Calculated properties

## NaSn6Ge24MoTe32 (Cm)
r²SCAN+rVV10 results
remark: with spin-orbit coupling
decomposition energy (negative if stable): 66 meV per atom

## hexagonal Al5Zn (P63/mmc, hexagonal)
DFT-r2SCAN results
decomposition energy (negative if stable): 17 meV per atom
cohesive energy (E_coh): 3.22 eV atom⁻¹
N(EF): 0.31 per eV per atom

## YMg9 (P-6m2)
DFT-r2SCAN results
decomposition energy (negative if stable): 67 meV per atom

## ZrTi3N3 (Cm)
DFT-r2SCAN results
decomposition energy (negative if stable): 33 meV per atom
N(EF): 0.46 per eV per atom

## TlSc2S3 (P-3m1)
r²SCAN+rVV10 results
remark: with spin-orbit coupling
decomposition energy (negative if stable): 75 meV per atom

## Ta3Se2 (I4/mmm)
optB86b-vdW results
remark: with spin-orbit coupling
decomposition energy (negative if stable): 31 meV per atom

## monoclinic Cr2BiO5 (P21/c, monoclinic)
DFT-r2SCAN results
remark: with spin-orbit coupling
decomposition energy (negative if stable): 32 meV per atom

## PbGaF5 (P212121)
DFT-r2SCAN results
decomposition energy (negative if stable): -1 meV per atom